First-principles data

Li6Mn15O32 (C2/m, monoclinic) by r2SCAN+U -> atomic volume 10.2 A^3/atom
(H5O2)(BF4) (P2_1/c, monoclinic) by r2SCAN+rVV10 -> distance between the nearest hydrogen and oxygen atoms 0.97 angstrom, distance between the nearest boron and fluorine atoms 1.39 angstrom
C2H10K4N2OPbSe4 (P-1) by r2SCAN+rVV10 -> average partial charge on selenium by Bader partitioning -1.00 e
HfZrVN3 (P3m1), on the lattice of HfZrTiN3 by DFT-LDA -> theoretical band-gap energy 0.00 eV
2H-WS2 (P63/mmc), electrons by HSE06 + spin-orbit coupling -> absolute Seebeck coefficient S(T = 600 K) at doping level N = 1e+18 cm⁻³ -689 μV K⁻¹, absolute Seebeck coefficient S(T = 600 K) at doping level N = 1e+19 cm⁻³ -491 μV K⁻¹, absolute Seebeck coefficient S(T = 600 K) at doping level N = 1e+20 cm⁻³ -298 μV K⁻¹, absolute Seebeck coefficient S(T = 600 K) at doping level N = 1e+21 cm⁻³ -127 μV K⁻¹
MgTaO4 (P-1, triclinic), (010)-oriented surface by band alignment in G0W0 (on r2SCAN's bands) -> surface G₀W₀ ionization energy (IE) of the lowest-energy facet 7.40 eV, surface one-shot GW electron affinity at the most stable facet 1.80 eV
KNpSnBr6 (P-31c, trigonal) by r2SCAN+rVV10 -> spacing between the uppermost valence band and the next one of like spin 0.00 eV, energy distance to the opposite-spin VBM 1.13 eV
Hf3SnO8 (P2, monoclinic), Nb_{Hf}, site at 0 0 0, multiplicity 1, Wyckoff letter a by HSE06 hybrid DFT -> (+/0) defect level above the top of the valence band 3.97 eV, (+/0) defect level below the bottom of the conduction band 1.54 eV, (0/−) defect level above the top of the valence band 4.79 eV, (0/−) defect level below the bottom of the conduction band 0.71 eV
HfSi/Si(001) contact, with interfacial Pt by r2SCAN with HSE06 band edges (remark: this method failed its lab check) -> n-type Schottky barrier 0.67 eV, p-type Schottky barrier 0.45 eV
Ba2SrB6O12 (R-3c), electrons by r2SCAN + spin-orbit coupling -> highest power factor normalised by the relaxation time at room temperature 3.2 ×10¹⁰ W/(m K² s), highest power factor normalised by the relaxation time at 600 K 9.1 ×10¹⁰ W/(m K² s), highest power factor normalised by the relaxation time at 900 K 15 ×10¹⁰ W/(m K² s)
Ba4RhAuZn2 (P-6m2) by r2SCAN+rVV10 -> atomic volume 37.5 A^3/atom
monoclinic HfO2 (P21/c), Sn on Hf's site by r2SCAN with HSE06 band edges (remark: further charges may be stable) -> zero-phonon line for hole capture in charge state -2 4.19 eV, reorganisation energy λ for hole capture by a centre of charge -2 0.98 eV, average vibrational quantum for hole capture by a center of charge -2 65 meV, HR factor S, lower limit (h⁺ capture, charge state -2) 15.2, classical NMP hole-capture barrier (initial charge state -2) 2.62 eV, photoluminescence peak energy for radiative recombination of a valence-band hole with the defect in charge state -2 3.21 eV
CrNi5Pt6 (Immm) by r2SCAN meta-GGA -> Fermi-level DOS projected onto Cr 3d orbitals (per eV per Cr atom) 1.37, Fermi-level DOS projected onto Ni 3d orbitals (per eV per Ni atom) 1.33, Fermi-level DOS projected onto Pt 5d orbitals (per eV per Pt atom) 0.53
CaAgGe2 (P21/m) by r2SCAN meta-GGA -> volume-normalised absorption cross-section of a small spherical particle in water over 400–700 nm 11 μm²/μm³, volume-normalised absorption cross-section of a small spherical particle in water over 700–1350 nm 8.8 μm²/μm³
K2Sc2HfS6 (C2/m, monoclinic) by r2SCAN meta-GGA -> EFG Vzz (K) -2.34 ×10²¹ V/m², ηQ(K) 0.04, magnitude of e²qQ/h at the K site 3.42 MHz, highest nuclear quadrupole resonance frequency of potassium 1.71 MHz, EFG Vzz (Sc) 0.29 ×10²¹ V/m², ηQ(Sc) 0.45
Na3Mn2HfS6 (C2/m) by HSE06 hybrid DFT -> theoretical band-gap energy 0.00 eV